DFT results

## UPaSrS6 (P-31c)
r2SCAN+rVV10 results
formation energy per atom: -1.82 eV/atom

## PbSnZn2Cu4S8 (Pm)
SOGGA results
remark: doubtful: it includes the strain energy of another functional's geometry
formation energy per atom: -0.39 eV/atom

## Ir3Cr (P2/m)
MS1 results
remark: not the ground state; doubtful: it includes the strain energy of another functional's geometry
formation energy per atom: -0.14 eV/atom

## PbBa4Te5 (I4/mmm)
DFT (r2SCAN) results
formation energy per atom: -1.78 eV/atom

## CrN2 (P63/mmc)
RPA@r2SCAN results
formation energy per atom: -0.22 eV/atom

## MoHgO4 (I41/a)
DFT (r2SCAN) results
formation energy per atom: -1.54 eV/atom

## Ga2CuPd4Y (R-3m)
DFT (r2SCAN) results
formation energy per atom: -0.65 eV/atom

## Al4Zn2Sc3 (C2/m)
DFT (r2SCAN) results
formation energy per atom: -0.49 eV/atom

## CsMn2PuBr8 (R-3)
r2SCAN+U+rVV10 results
formation energy per atom: -1.56 eV/atom

## UO3 (P4/mbm)
hybrid DFT (HSE06) results
formation energy per atom: -3.28 eV/atom
observed: UO3 (γ): formation enthalpy -1223.8 kJ/mol (298.15 K)

## USm2NaS6 (R3)
r2SCAN+rVV10 results
formation energy per atom: -1.94 eV/atom

## TaAgInSn (Pmmm)
vdW-DF-cx results
formation energy per atom: 0.21 eV/atom

## RuW2Ti3 (P4/mmm)
WC results
remark: doubtful: it includes the strain energy of another functional's geometry
formation energy per atom: -0.23 eV/atom

## Ta2SiP (P4mm)
PET-OMat-S (machine-learned potential) results
formation energy per atom: -0.46 eV/atom

## HgNaSbO4 (I-4)
hybrid DFT (HSE06) results
remark: doubtful: it relaxed to a cell whose proportions differ from the given one's by over 8%
formation energy per atom: -1.03 eV/atom

## Ba4Mn3O7(BO3) (Amm2)
r2SCAN+U results
formation energy per atom: -2.69 eV/atom